Simulation summary

- WMoCoAl (space group #216): DFT-LDA cell volume V 215.8 Å³, number of atoms in the cell 16, volume per atom 13.49 Å³
- Ca₁₀N₄SeS₃ (space group #1): r2SCAN meta-GGA cell volume V (18 atoms) 376.9 Å³